monoclinic zirconia (P21/c, #14) was studied in r2SCAN, where its elastic constant (C11) equals 320 GPa, its elastic constant (C12) equals 175 GPa, its elastic constant (C13) equals 88.5 GPa, its elastic constant (C22) equals 397 GPa, its elastic constant (C23) equals 165 GPa and its elastic constant (C33) equals 250 GPa.
Sr3LaNi2O8 (Amm2, #38) was studied in HSE06, where its computed gap of one spin equals 2.91 eV.
SrCa2N2 (P-3m1, #164) was studied in r²SCAN+SOC, where its computed smallest direct gap equals 2.226 eV.
The (110) surface of Fe3S (I-4, #82) (top layer 2 Fe, then S) was studied in r2SCAN, where its surface energy equals 0.13 J/m².
C15H17IO3 (P-1, #2) was studied in r²SCAN+rVV10, where its nearest neighbours (C–H) equals 1.08 Å, its nearest neighbours (C–O) equals 1.24 Å, its nearest neighbours (C–C) equals 1.38 Å and its nearest neighbours (C–I) equals 2.08 Å.
Within r2SCAN, MgNiZn (Imma, #74) is found to have an elastic constant (C44) of 66.3 GPa, an elastic constant (C55) of 58.0 GPa and an elastic constant (C66) of 41.6 GPa.
Within r2SCAN, Zr5O2N (C2/c, #15) is found to have an energy of formation of -1.94 eV per atom.
Ca2Pd2GaAl (Ibam, #72) was studied in r2SCAN, where its mean Bader charge (Ca) equals 1.36 e, its mean Bader charge (Pd) equals -2.15 e, its mean Bader charge (Ga) equals 0.10 e and its mean Bader charge (Al) equals 1.48 e.
Within r2SCAN, B incorporated on the Al site (B_Al) in a-O57.14Al28.57Mg14.29 (averaged over sites, E_F = E_VBM, μ_B from α-rhombohedral B and μ_Al from fcc Al) (remark: the same calculation in HSE06 failed its lab check; a learned potential made the glass) is found to have a formation energy (charge +1) of 2.06 eV, a formation energy (charge 0) of 2.04 eV and a formation energy (charge -1) of 6.59 eV.
MgMo3S4 (P1, #1) was studied in r2SCAN, where its density equals 5.06 g/cm³, its energy above competing phases equals -16 meV/atom and its cohesive energy equals 4.79 eV/atom.
Within r2SCAN, NiRuSe4 (P21/c, #14) is found to have a field gradient Vzz (Ni) of -1.75 ×10²¹ V/m², a field gradient's asymmetry (Ni) of 0.81, a quadrupole coupling size (Ni) of 6.84 MHz, a highest NQR line (Ni) of 3.77 MHz, a field gradient Vzz (Ru) of -4.30 ×10²¹ V/m² and a field gradient's asymmetry (Ru) of 0.28.
Within r²SCAN+U, potassium manganese chloride (Pnma, #62) is found to have an elastic constant (C11) of 31.1 GPa, an elastic constant (C12) of 17.1 GPa, an elastic constant (C13) of 18.6 GPa, an elastic constant (C22) of 52.0 GPa, an elastic constant (C23) of 15.3 GPa and an elastic constant (C33) of 39.6 GPa.
Within r2SCAN, B11 TiAu (P4/nmm, #129) is found to have an elastic constant (C11) of 205 GPa, an elastic constant (C12) of 133 GPa, an elastic constant (C13) of 128 GPa, an elastic constant (C33) of 216 GPa, an elastic constant (C44) of 93.2 GPa and an elastic constant (C66) of 113 GPa.
Within PET-OMat-S (machine-learned potential), NbVAu8 (Cmmm, #65) is found to have an energy of formation of -0.06 eV per atom.
C26H20N4O18Tb2 (P-1, #2) was studied in r²SCAN+rVV10, where its bulk over shear modulus equals 2.81, its longitudinal sound speed equals 3.85 km/s, its transverse sound speed equals 1.89 km/s, its mean sound speed equals 2.12 km/s, its Debye temperature equals 294 K and its minimum lattice thermal conductivity equals 0.92 W/(m K).
thorium oxytelluride (P4/nmm, #129) (absolute temperature 600 K) was studied in r²SCAN+rVV10, where its cubic forces at classical thermal displacements percent of harmonic equals 18, its four phonon percent of heat carrying phonons scattering equals 12 and its tunnelling percent of conductivity equals 7.